{"formula": "ZrGeSeS₃", "sg": "Cmc2₁", "xc": "r2SCAN+rVV10", "phonon free energy at 50 K [meV atom⁻¹]": 39, "phonon free energy at 100 K [meV atom⁻¹]": 36, "phonon free energy at 200 K [meV atom⁻¹]": 21, "phonon free energy at 298 K [meV atom⁻¹]": -5, "phonon free energy at 600 K [meV atom⁻¹]": -125, "phonon free energy at 1000 K [meV atom⁻¹]": -342}
{"formula": "Tb₃SbO₇", "sg": "Cmcm", "xc": "r²SCAN", "phonon free energy at 50 K [meV atom⁻¹]": 62, "phonon free energy at 100 K [meV atom⁻¹]": 60, "phonon free energy at 200 K [meV atom⁻¹]": 49, "phonon free energy at 298 K [meV atom⁻¹]": 30, "phonon free energy at 600 K [meV atom⁻¹]": -63, "phonon free energy at 1000 K [meV atom⁻¹]": -244}
{"formula": "Ca2MgO3", "sg": "P-3m1", "xc": "r²SCAN", "phonon free energy at 50 K [meV atom⁻¹]": 59, "phonon free energy at 100 K [meV atom⁻¹]": 58, "phonon free energy at 200 K [meV atom⁻¹]": 51, "phonon free energy at 298 K [meV atom⁻¹]": 36, "phonon free energy at 600 K [meV atom⁻¹]": -48, "phonon free energy at 1000 K [meV atom⁻¹]": -216}
{"formula": "InSiS₃", "sg": "C2/m", "xc": "r2SCAN+rVV10", "phonon free energy at 50 K [meV atom⁻¹]": 45, "phonon free energy at 100 K [meV atom⁻¹]": 42, "phonon free energy at 200 K [meV atom⁻¹]": 26, "phonon free energy at 298 K [meV atom⁻¹]": 2, "phonon free energy at 600 K [meV atom⁻¹]": -114, "phonon free energy at 1000 K [meV atom⁻¹]": -325}
{"formula": "ordered Fe₃Ge₀.₅Si₀.₅", "sg": "P4/mmm", "xc": "r²SCAN", "phonon free energy at 50 K [meV atom⁻¹]": 40, "phonon free energy at 100 K [meV atom⁻¹]": 38, "phonon free energy at 200 K [meV atom⁻¹]": 26, "phonon free energy at 298 K [meV atom⁻¹]": 3, "phonon free energy at 600 K [meV atom⁻¹]": -108, "phonon free energy at 1000 K [meV atom⁻¹]": -315}
{"formula": "BaAg₂O₂", "sg": "I4₁/amd", "xc": "r²SCAN", "phonon free energy at 50 K [meV atom⁻¹]": 35, "phonon free energy at 100 K [meV atom⁻¹]": 29, "phonon free energy at 200 K [meV atom⁻¹]": 6, "phonon free energy at 298 K [meV atom⁻¹]": -28, "phonon free energy at 600 K [meV atom⁻¹]": -171, "phonon free energy at 1000 K [meV atom⁻¹]": -420}
{"formula": "CrRhAs", "sg": "P6̄2m", "xc": "r²SCAN", "phonon free energy at 50 K [meV atom⁻¹]": 31, "phonon free energy at 100 K [meV atom⁻¹]": 28, "phonon free energy at 200 K [meV atom⁻¹]": 10, "phonon free energy at 298 K [meV atom⁻¹]": -19, "phonon free energy at 600 K [meV atom⁻¹]": -150, "phonon free energy at 1000 K [meV atom⁻¹]": -383}
{"formula": "RbLuS2", "sg": "R-3m", "xc": "r2SCAN+rVV10", "phonon free energy at 50 K [meV atom⁻¹]": 30, "phonon free energy at 100 K [meV atom⁻¹]": 25, "phonon free energy at 200 K [meV atom⁻¹]": 4, "phonon free energy at 298 K [meV atom⁻¹]": -27, "phonon free energy at 600 K [meV atom⁻¹]": -167, "phonon free energy at 1000 K [meV atom⁻¹]": -412}
{"formula": "Rb₂P₂S₆", "sg": "Immm", "xc": "r2SCAN+rVV10", "phonon free energy at 50 K [meV atom⁻¹]": 42, "phonon free energy at 100 K [meV atom⁻¹]": 37, "phonon free energy at 200 K [meV atom⁻¹]": 17, "phonon free energy at 298 K [meV atom⁻¹]": -13, "phonon free energy at 600 K [meV atom⁻¹]": -144, "phonon free energy at 1000 K [meV atom⁻¹]": -376}
{"formula": "SrNb2O6", "sg": "C2/m", "xc": "r²SCAN", "phonon free energy at 50 K [meV atom⁻¹]": 67, "phonon free energy at 100 K [meV atom⁻¹]": 65, "phonon free energy at 200 K [meV atom⁻¹]": 55, "phonon free energy at 298 K [meV atom⁻¹]": 37, "phonon free energy at 600 K [meV atom⁻¹]": -53, "phonon free energy at 1000 K [meV atom⁻¹]": -227}
{"formula": "telluronevskite (Bi₃TeSe₂)", "xc": "r2SCAN+rVV10", "phonon free energy at 50 K [meV atom⁻¹]": 15, "phonon free energy at 100 K [meV atom⁻¹]": 6, "phonon free energy at 200 K [meV atom⁻¹]": -28, "phonon free energy at 298 K [meV atom⁻¹]": -73, "phonon free energy at 600 K [meV atom⁻¹]": -256, "phonon free energy at 1000 K [meV atom⁻¹]": -560}
{"formula": "RaFe₂Se₄", "sg": "I4/m", "xc": "r2SCAN+rVV10", "phonon free energy at 50 K [meV atom⁻¹]": 26, "phonon free energy at 100 K [meV atom⁻¹]": 19, "phonon free energy at 200 K [meV atom⁻¹]": -7, "phonon free energy at 298 K [meV atom⁻¹]": -43, "phonon free energy at 600 K [meV atom⁻¹]": -199, "phonon free energy at 1000 K [meV atom⁻¹]": -465}
{"formula": "LiSmGe", "sg": "P6̄2m", "xc": "r²SCAN", "phonon free energy at 50 K [meV atom⁻¹]": 35, "phonon free energy at 100 K [meV atom⁻¹]": 31, "phonon free energy at 200 K [meV atom⁻¹]": 13, "phonon free energy at 298 K [meV atom⁻¹]": -16, "phonon free energy at 600 K [meV atom⁻¹]": -146, "phonon free energy at 1000 K [meV atom⁻¹]": -377}
{"formula": "CaAs₂", "sg": "P2₁/m", "xc": "r²SCAN", "phonon free energy at 50 K [meV atom⁻¹]": 28, "phonon free energy at 100 K [meV atom⁻¹]": 23, "phonon free energy at 200 K [meV atom⁻¹]": 3, "phonon free energy at 298 K [meV atom⁻¹]": -29, "phonon free energy at 600 K [meV atom⁻¹]": -170, "phonon free energy at 1000 K [meV atom⁻¹]": -417}
{"formula": "Cu₂SiSe₂S", "sg": "Cmc2₁", "xc": "r²SCAN", "phonon free energy at 50 K [meV atom⁻¹]": 36, "phonon free energy at 100 K [meV atom⁻¹]": 32, "phonon free energy at 200 K [meV atom⁻¹]": 14, "phonon free energy at 298 K [meV atom⁻¹]": -15, "phonon free energy at 600 K [meV atom⁻¹]": -145, "phonon free energy at 1000 K [meV atom⁻¹]": -375}
{"formula": "CrAsTe", "sg": "P2₁3", "xc": "r²SCAN", "phonon free energy at 50 K [meV atom⁻¹]": 31, "phonon free energy at 100 K [meV atom⁻¹]": 27, "phonon free energy at 200 K [meV atom⁻¹]": 9, "phonon free energy at 298 K [meV atom⁻¹]": -20, "phonon free energy at 600 K [meV atom⁻¹]": -153, "phonon free energy at 1000 K [meV atom⁻¹]": -388}
{"formula": "Ba₂LaAg₅S₆", "sg": "C2/m", "xc": "r²SCAN", "phonon free energy at 50 K [meV atom⁻¹]": 24, "phonon free energy at 100 K [meV atom⁻¹]": 18, "phonon free energy at 200 K [meV atom⁻¹]": -8, "phonon free energy at 298 K [meV atom⁻¹]": -45, "phonon free energy at 600 K [meV atom⁻¹]": -201, "phonon free energy at 1000 K [meV atom⁻¹]": -468}
{"formula": "Cu3ScO6", "sg": "Cmmm", "xc": "r²SCAN", "phonon free energy at 50 K [meV atom⁻¹]": 69, "phonon free energy at 100 K [meV atom⁻¹]": 68, "phonon free energy at 200 K [meV atom⁻¹]": 61, "phonon free energy at 298 K [meV atom⁻¹]": 47, "phonon free energy at 600 K [meV atom⁻¹]": -32, "phonon free energy at 1000 K [meV atom⁻¹]": -192}
{"formula": "LiHSeO₃ (lithium hydrogen selenite)", "sg": "P2₁2₁2₁", "xc": "r²SCAN", "phonon free energy at 50 K [meV atom⁻¹]": 109, "phonon free energy at 100 K [meV atom⁻¹]": 107, "phonon free energy at 200 K [meV atom⁻¹]": 97, "phonon free energy at 298 K [meV atom⁻¹]": 81, "phonon free energy at 1000 K [meV atom⁻¹]": -154}
{"formula": "BiB₄O₆(OH)₃", "sg": "P1̄", "xc": "r2SCAN+rVV10", "phonon free energy at 50 K [meV atom⁻¹]": 148, "phonon free energy at 100 K [meV atom⁻¹]": 147, "phonon free energy at 200 K [meV atom⁻¹]": 140, "phonon free energy at 298 K [meV atom⁻¹]": 129, "phonon free energy at 600 K [meV atom⁻¹]": 70, "phonon free energy at 1000 K [meV atom⁻¹]": -52}
{"formula": "delafossite silver gallate", "sg": "R3̄m", "xc": "r²SCAN", "phonon free energy at 50 K [meV atom⁻¹]": 60, "phonon free energy at 100 K [meV atom⁻¹]": 58, "phonon free energy at 200 K [meV atom⁻¹]": 47, "phonon free energy at 298 K [meV atom⁻¹]": 28, "phonon free energy at 600 K [meV atom⁻¹]": -67, "phonon free energy at 1000 K [meV atom⁻¹]": -248}
{"formula": "RbCuGaF6", "sg": "C2", "xc": "r²SCAN", "phonon free energy at 50 K [meV atom⁻¹]": 47, "phonon free energy at 100 K [meV atom⁻¹]": 44, "phonon free energy at 200 K [meV atom⁻¹]": 29, "phonon free energy at 298 K [meV atom⁻¹]": 4, "phonon free energy at 600 K [meV atom⁻¹]": -110, "phonon free energy at 1000 K [meV atom⁻¹]": -319}